Computed values

Crystal	Symmetry	Method	Remark	Result
full-Heusler AlRu2Ti	-	SOGGA	-	unit cell volume (16 atoms) 217.4 Å³
O6WZn3	P63/mcm, hexagonal	r2SCAN meta-GGA	-	unit cell volume (Z = 2) 216.2 Å³; volume per atom 10.81 Å³
Ag8IrLa7O16	R-3m, rhombohedral	B3LYP	-	unit cell volume (hexagonal axes) 1841 Å³; number of formula units Z 3
Co2H6La	Cmmm, orthorhombic	r2SCAN meta-GGA	-	unit cell volume 154.1 Å³; number of atoms in the cell 18
Cs2HgBr	Cmcm	DFT (PBEsol)	-	unit cell volume 776.1 Å³; number of formula units Z 4; volume per atom 48.51 Å³
NaLaSnI3Br3	P3	DFT (PBE)	-	unit cell volume 362.3 Å³; number of atoms in the cell 9; volume per atom 40.26 Å³
Ag2SSnTe2	P3m1, trigonal	r2SCAN-L	-	unit cell volume (Z = 1) 147.8 Å³
CrFe2S4	Imma, orthorhombic	r2SCAN meta-GGA	-	unit cell volume 488.9 Å³; number of formula units Z 4; volume per atom 17.46 Å³
Rb2PbRhCl8	P-1	r2SCAN+rVV10	-	unit cell volume 366.8 Å³; number of formula units Z 1
Ag2Ba2O2Se2Zn	Cmce, orthorhombic	r2SCAN meta-GGA	-	unit cell volume (Z = 4) 740.9 Å³; volume per atom 20.58 Å³
ordered Ge0.25Si0.75	P-3m1, trigonal	r2SCAN meta-GGA	-	unit cell volume (8 atoms) 165.7 Å³; volume per atom 20.72 Å³
lithium tetrafluoroborate	P21, monoclinic	r2SCAN meta-GGA	-	unit cell volume 374.4 Å³; number of atoms in the cell 36
MnRuI6	C2/m	rev-vdW-DF2	doubtful	unit cell volume 515.2 Å³; number of atoms in the cell 16; volume per atom 32.20 Å³
AsIn2Sb	R3m, rhombohedral	DFT (PBE)	-	unit cell volume (hexagonal axes) 792.2 Å³; number of formula units Z 6
VCoGe	P63/mmc	DFT (PBEsol)	-	unit cell volume (6 atoms) 72.51 Å³; volume per atom 12.08 Å³
BaBeSe2	P3m1, trigonal	DFT (PBE)	-	unit cell volume (4 atoms) 120.3 Å³